{"compound": "Ca2Cu2In", "space_group": "Immm", "system": "on the lattice of Ba2Cu2In", "method": "DFT-r2SCAN", "min. optical phonon freq. at Γ (imag. as negative) [cm^-1]": 63.23}
{"compound": "In4NAs2Bi", "space_group": "I-4", "method": "DFT-HSE06", "min. optical phonon freq. at Γ (imag. as negative) [cm^-1]": 46.00}
{"compound": "La2Al2O2Se3S", "space_group": "Pmc2_1", "method": "r2SCAN+D3(BJ)", "min. optical phonon freq. at Γ (imag. as negative) [cm^-1]": 67.22, "one-third of the trace of the high-frequency dielectric tensor": 6.706, "zero-frequency electronic refractive index (directional average)": 2.590}
{"compound": "Ba2Pd6SiAs", "space_group": "R-3m", "method": "PET-OMat-S (machine-learned potential)", "min. optical phonon freq. at Γ (imag. as negative) [cm^-1]": 49.41}